r²SCAN+rVV10 with HSE06 band edges run on tetragonal LaOBr(001)/α-GaGeTe(0001) stack finished: VBO (LaOBr − GaGeTe) = -3.11 eV, CBO (LaOBr − GaGeTe) = 1.11 eV
r²SCAN+rVV10 with HSE06 band edges run on cubic SrZrO3(100)/tetragonal Ba2SnO4(001) stack finished: VBO (SrZrO3 − Ba2SnO4) = 0.250 eV, CBO (SrZrO3 − Ba2SnO4) = 0.677 eV